N$_2$ScZr in P4/nmm, (001) facet by DFT-r2SCAN => work function 1.76 eV
C$_3$OY$_8$ in R-3m, (10-17) facet, terminated by 2 Y over 2 Y by r²SCAN+rVV10 => work function 3.54 eV
BiCsRbTl, slab model of the (010) surface, ~9 Å thick, indexed on the ordered crystal's axes by DFT-PBEsol => work function 2.33 eV
Cu$_2$MgSn in P6$_3$/mmc, (10-11) facet by DFT-r2SCAN => work function 4.07 eV
Ta3Sb in Pm-3n, (211) surface by DFT-PBEsol => work function 3.93 eV
AgCs$_2$F$_4$ in I4/mmm, (100) facet, 11.1 Å thick film by DFT-PBEsol => work function 4.90 eV
LaAuZn3 in Cmcm, (110) surface, ending in Zn over 2 Zn by DFT-r2SCAN => work function 3.81 eV
InSb$_2$Te$_4$ in R-3m, (10-110) facet, terminated by Te over Sb by r²SCAN+rVV10 => work function 4.36 eV
Co$_2$PtRh, slab model of the (100) surface, ≈7-Å-thick layer by DFT-PBEsol => work function 5.04 eV
B$_4$Fe$_3$Mn in Pm, (100) facet, terminated by FeB over FeB and MnB by DFT-r2SCAN => work function 4.66 eV
Ir$_2$PuSi$_2$ in P4/nmm, (100) facet, terminated by Ir2PuSi2 over Ir2PuSi2 by DFT-r2SCAN => work function 4.20 eV
C$_2$InSbV$_4$ in P-6m2, (11-20) facet, 7.7 Å thick film by DFT-r2SCAN => work function 4.13 eV
Mn2Pd2B in P4/mmm, (111) surface by DFT-r2SCAN => work function 4.27 eV
La$_3$Ni$_3$Zn in Cmcm, (021) facet, non-spin-polarized by DFT-PBEsol => work function 2.65 eV
LaMg$_8$, slab model of the (110) surface, around 14 Å thick, {100} surface in the parent cubic setting, substitutional In on the outermost Mg sites by DFT-r2SCAN => work function 4.10 eV
CoMoNi$_2$Si$_5$ in I-4m2, (100) facet, 5.6 Å thick film by HISS => work function 4.73 eV
Ta4CoSi in P4/mcc, (101) surface, 3.9 Å film by DFT-r2SCAN => work function 4.26 eV
BaSn$_2$Zn$_2$ in P4/nmm, (111) facet by DFT-r2SCAN => work function 3.52 eV
Ag$_2$In$_5$Mg$_4$ in P2/m, (100) facet, terminated by In over In and In by DFT-r2SCAN => work function 4.10 eV
GeNiTm in Pnma, (101) facet, terminated by Tm$_2$NiGe over NiGe by DFT-r2SCAN => work function 3.18 eV
Rh2CeGe2(101) slab in I4/mmm, Ge termination above Rh by DFT-r2SCAN => work function 4.63 eV
BaBiSb in P21/m, (11-1) surface by r²SCAN+rVV10 => work function 3.37 eV
AsCu$_{12}$S$_{16}$Sb$_3$ in Amm2, (100) facet, terminated by CuSbS$_2$ over S, 2 Cu, S, CuSbS$_2$ and S by DFT-r2SCAN => work function 5.35 eV
AsBiSr in Cmcm, (001) facet, 6.5 Å thick film by r²SCAN+D3(BJ)+SOC => work function 3.48 eV
C$_4$NbZr$_4$ in I4/m, (110) facet, terminated by ZrC over C by DFT-r2SCAN => work function 3.33 eV
B$_6$V$_5$ in Cmmm, (131) facet by DFT-r2SCAN => work function 4.67 eV
GaRh$_4$Sb$_3$Sr$_2$ in P-4m2, (101) facet, terminated by RhGa over RhSb by DFT-r2SCAN => work function 4.64 eV
WAgCu in I4mm, (110) surface, 13.5 Å film by DFT-r2SCAN => work function 4.42 eV
Fe$_5$IrSi$_2$ in P-4m2, (112) facet by DFT-r2SCAN => work function 4.80 eV
AuCuInY, slab model of the (110) surface, ≈10 Å thick, Au → Ag substitution at the outermost Au sites by DFT (LDA) => work function 3.80 eV
CoGa$_5$Y in P4/mmm, (001) facet, terminated by 2 Ga over Co by DFT-r2SCAN => work function 4.20 eV
AuInSn$_2$ in R3m, (11-20) facet, 4.3 Å thick film by DFT-PBEsol => work function 4.31 eV